First-principles data

Within r2SCAN+rVV10, single-layer antimonene on an Ag(111) electrode is found to have a unrelaxed work of separation of 0.893 J/m², a spacing of 2.61 Å, a work function of the contact of 4.44 eV and a change of vacuum level on adding the sheet of -0.369 eV. Holes in the valence band of Sr3MgPtO6 (space group R-3c) was studied in r2SCAN with spin–orbit coupling (remark: The holes are so heavy that they may hop rather than move in bands, which the calculation assumes), where its highest power factor over relaxation time (300 K) equals 7.5 ×10¹⁰ W/(m K² s), its highest power factor over relaxation time (600 K) equals 6.1 ×10¹⁰ W/(m K² s) and its highest power factor over relaxation time (900 K) equals 4.9 ×10¹⁰ W/(m K² s). Within r2SCAN, Y5AgGa2 (space group I4/mcm) is found to have an interband ε2 (3 eV) of 6.1 and an interband ε2 (5 eV) of 7.4. Ba3Ca3Mo2N8 (space group P2_12_12_1) was studied in r2SCAN, where its elastic constant (C11) equals 130 GPa, its elastic constant (C12) equals 36.9 GPa, its elastic constant (C13) equals 33.5 GPa, its elastic constant (C22) equals 134 GPa, its elastic constant (C23) equals 42.3 GPa and its elastic constant (C33) equals 121 GPa. Within r2SCAN, Ti6Fe5Zn (space group Immm) is found to have a plasma frequency of 3.77 eV, a rms Fermi velocity of 3.46 ×10⁵ m/s, a resistivity times mean free path of 13.4 ×10⁻¹⁶ Ω m², a lowest plasma frequency of 3.33 eV, a highest plasma frequency of 4.22 eV and a resistivity times mean free path along best axis of 11.4 ×10⁻¹⁶ Ω m². Within r2SCAN, SrRhInSn (space group R3m) is found to have an energy of formation of -0.56 eV/atom. Within r2SCAN+rVV10, NbAsO3 (space group P2_1) is found to have a net moment of 0.00 μB/atom. BiIn2AlS6 (space group C2/c) was studied in r2SCAN+rVV10, where its bulk modulus equals 36 GPa. Within r2SCAN, AgZn2Al (space group Pmmm) is found to have a resistivity times mean free path along worst axis of 12.8 ×10⁻¹⁶ Ω m². Within r2SCAN, the (131) face of Mn2Ir (space group Cmcm) (top layer Mn2Ir, then Mn2Ir) is found to have a tensile surface stress averaged over directions of 1.2 N/m. Within HSE06, TiZrSb (space group I4mm) is found to have an energy of formation of -0.54 eV/atom. CaLa2Zn2 (space group P4/mbm) was studied in r2SCAN, where its energy of formation equals -0.22 eV/atom. ThTeS (space group Pnma) was studied in r2SCAN, where its net moment equals 0.00 μB/atom. Within r2SCAN, ZrTa2Si (space group Cmcm) is found to have a quadrupole coupling size (Ta) of 1220 MHz, a highest NQR line (Ta) of 250 MHz, a field gradient Vzz (Si) of -0.70 ×10²¹ V/m² and a field gradient's asymmetry (Si) of 0.87. Within r2SCAN, against HSE06's band edges, Cs on Sr's site in Sr4Ti3O10 (space group I4/mmm) is found to have a defect's donor level, below the conduction-band bottom of 2.38 eV, a defect's acceptor level, above the valence-band top of 0.98 eV, a defect's deepest level, from the nearer band edge of 0.98 eV, a peak of the defect's emission of 1.32 eV and a defect's classical barrier to capture of 0.33 eV. Cu2HgI3Cl (space group Cm) was studied in r2SCAN+rVV10, where its mean electron mass equals 0.26 m_e. Within HSE06, the (11-1) face of Mn(H2PO4)2·2H2O (space group P2_1/c) (top layer H, then a half layer of O, O, H, P, H, H2O, O, a half layer of O, H, H, O, O and O, from the bulk band edges) is found to have a surface electron affinity of 0.82 eV. Within r2SCAN with HSE06 band edges, the Yb–BP(001) interface (remark: this method failed a lab check: a barrier's change between two contacts on one III–V crystal; this method failed a lab check: a barrier's change between two nitrides or other such compounds on Si or Ge) is found to have an electron barrier of 0.770 eV and a hole barrier of 1.18 eV. a film of Pbam PbZrO3(001) on Fm-3m NaBr(100) was studied in r2SCAN+rVV10 with HSE06 band edges, where its valence offset (film less substrate) equals 0.0858 eV and its conduction offset (film less substrate) equals -1.72 eV. Within r2SCAN shifted to the HSE06 gap, Sr2MoO5 (space group P1) is found to have a refractive index at 589 nm (at 28° from b) of 1.95, a refractive index at 589 nm (at 28° from a) of 1.97 and a refractive index at 589 nm (nearly perpendicular to the ab plane) of 2.00. Within r2SCAN, MgGaN (space group P4/nmm) is found to have a width of hyperbolic range of 2.27 eV and a mean interband ε2 from 800 to 2500 nm of 3.2. Within HSE06 with spin–orbit coupling, holes in the valence band of CsPb(CO3)F (space group P-6m2) is found to have a Seebeck coefficient at 600 K (doping 1e+18 per cm³) of 625 μV/K, a Seebeck coefficient at 600 K (doping 1e+19 per cm³) of 428 μV/K, a Seebeck coefficient at 600 K (doping 1e+20 per cm³) of 236 μV/K and a Seebeck coefficient at 600 K (doping 1e+21 per cm³) of 78 μV/K. Within DD-RSH-CAM, F at the Te position (FTe) in wurtzite MgTe is found to have a transition level above valence band (+1/-1) of 2.96 eV and a transition level below conduction band (+1/-1) of 1.12 eV. Within r2SCAN, CuBSSe (space group Cc) (12 GPa) is found to have a hole mass (harmonic mean over directions) of 0.359 m_e.